{"compound": "orthorhombic Sc2S3 (scandium(III) sulfide)", "space_group": "Fddd", "method": "r²SCAN+rVV10", "unit cell volume [Å³]": 1684, "number of formula units Z": 16, "volume per atom [Å³]": 21.05}
{"compound": "cubic Al1 Ga1 Hf6 N1", "space_group": "F-43m", "method": "r²SCAN", "cell volume V (36 atoms) [Å³]": 659.3}
{"compound": "tetragonal Li1 N2 Pa1", "space_group": "I4_1/amd", "method": "r²SCAN", "volume of the unit cell (Z = 4) [Å³]": 222.7}
{"compound": "tetragonal La1 Li1 O1 S1", "space_group": "P4/nmm", "method": "optB88-vdW", "unit cell volume [Å³]": 142.2, "number of atoms in the cell": 8}
{"compound": "orthorhombic As2 Ba1 Ca1 Sn1", "space_group": "Cmc2_1", "method": "HSE06", "volume of the unit cell [Å³]": 608.7, "number of atoms in the cell": 20, "volume per atom [Å³]": 30.44}
{"compound": "tetragonal ordered Ga0.5Al0.5Sb", "space_group": "P-4m2", "method": "PBE+D3", "conventional cell volume [Å³]": 118.7, "number of atoms in the cell": 4}
{"compound": "triclinic LuTe3 (lutetium tritelluride)", "space_group": "P-1", "method": "r²SCAN+D4", "cell volume (Z = 6) [Å³]": 818.9}
{"compound": "alpha-ThSi2-type lanthanum disilicide", "method": "PBEsol", "volume of the conventional unit cell (12 atoms) [Å³]": 252.3}
{"compound": "tetragonal Co4 Ge7 Sc4", "space_group": "I4/mmm", "method": "r²SCAN", "unit cell volume (60 atoms) [Å³]": 905.4, "volume per atom [Å³]": 15.09}
{"compound": "tetragonal Ge1 In2 S1", "space_group": "I-42d", "method": "r²SCAN", "unit cell volume (Z = 4) [Å³]": 444.8, "volume per atom [Å³]": 27.80}
{"compound": "hexagonal SiC (silicon carbide)", "space_group": "P6_3/mmc", "method": "non-SCC DFTB (tight binding)", "volume of the unit cell [Å³]": 46.02, "number of atoms in the cell": 4}
{"compound": "tetragonal Hg1 K2 O2", "space_group": "I4/mmm", "method": "SevenNet-l3i5 (machine-learned potential)", "volume of the conventional unit cell [Å³]": 226.1, "number of atoms in the cell": 10}